With DFT-HSE06, we obtain for TaVPt2 [C2/m, monoclinic] a computed band-gap energy of 0.00 eV. Calculations on Fd-3m Ge(100) on I4/mcm RbN3(001) with r2SCAN+rVV10 yield a work of interfacial separation of 0.60 J/m², a closest atomic contact across the interface of 2.06 angstrom and an interface dipole barrier of 0.69 eV. With DFT-r2SCAN, we obtain for AgHg2BS4 [Pmn2_1, orthorhombic] a second-order elastic constant C44 of 18.4 GPa, a second-order elastic constant C55 of 21.1 GPa and a second-order elastic constant C66 of 18.8 GPa. With DFT-r2SCAN, we obtain for Ta6Mo [C2/m, monoclinic] a DOS at EF of 1.04 per eV per atom. Calculations on orthorhombic Sr2Nb2O7 (010)/β-ZrMo2O8 (001) with r2SCAN+rVV10 yield a work of interfacial separation of 0.941 J/m², a closest atomic contact across the interface of 2.07 angstrom and an interface dipole barrier of -0.826 eV. With DFT-HSE06, we obtain for Ag4Hg2SeSI4 [Cm] (remark: doubtful: it includes the strain energy of another functional's geometry) an excess enthalpy over a mechanical mixture of Cmc21 Ag2HgSI2 and Cmc21 Ag2HgSeI2 of 0.458 meV/atom. With HSE06+D3, we obtain for GaCl3 [P-1] a computed lowest direct bandgap of 5.835 eV and an optical transition energy (median) of 11.13 eV. Calculations on CaMgPd [P-62m, hexagonal] with DFT-r2SCAN yield an ε2^inter(0.5 eV) of 83, an ε2^inter(0.75 eV) of 50, an ε2^inter(1 eV) of 49, an ε2^inter(1.25 eV) of 36, an ε2^inter(1.5 eV) of 17 and an ε2^inter(2 eV) of 7.3.